{"formula": "TiC", "sg": "P63/mmc", "xc": "r²SCAN", "formation energy [eV/atom]": -0.6, "measured": "TiC (NaCl type, Fm-3m): formation enthalpy = -185 kJ/mol, or -0.959 eV/atom (298 K)"}
{"formula": "Sr3IrO5", "sg": "Immm", "xc": "r²SCAN", "formation energy [eV/atom]": -2.2}
{"formula": "MnFeSn", "sg": "P-3m1", "xc": "r²SCAN", "formation energy [eV/atom]": 0.1}
{"formula": "ZrV5Sn2", "sg": "P-4m2", "xc": "HSE", "remark": "doubtful: it includes the strain energy of another functional's geometry", "formation energy [eV/atom]": -0.1}